Simulation summary

tetragonal BaCrHfO$_6$ (P-42$_1$m) by r2SCAN meta-GGA → net moment per formula unit 0.00 μB
Zr2Cu7 (C2/m) by r2SCAN meta-GGA → net moment per formula unit 0.00 μB
monoclinic Ge$_2$O$_{12}$ReTb$_3$ (C2/c) by r2SCAN meta-GGA (remark: 4f moments left out) → net moment per formula unit 0.00 μB
Pb2CuWO6 (C2/m) by WC → net moment per formula unit 0.00 μB